Simulation summary

Compound, Space group, Method, Result
IrLuO4, C2/m, DFT-r2SCAN, conventional cell volume (24 atoms) 319.2 Å³
ordered Nb0.3Ta0.7, C2/m, DFT-PBEsol, conventional cell volume (20 atoms) 352.1 Å³
InYTe2, Amm2, MS-PBEl, conventional cell volume 231.7 Å³; number of atoms in the cell 8; volume per atom 28.96 Å³
CoAlF6, R-3, DFT-PBEsol, "conventional cell volume (hexagonal axes, Z = 3) 278.4 Å³"
AgSbO3, Fd-3m, r2SCAN+rVV10, conventional cell volume (80 atoms) 1078 Å³
NaKF2, R-3m, DFT (LDA), conventional cell volume (hexagonal axes) 246.1 Å³; number of formula units Z 3
ZrLu2S4, Cmmm, DFT-r2SCAN, conventional cell volume 300.0 Å³; number of atoms in the cell 14
germanium diphosphide, Pa-3, DFT-r2SCAN, conventional cell volume (12 atoms) 211.4 Å³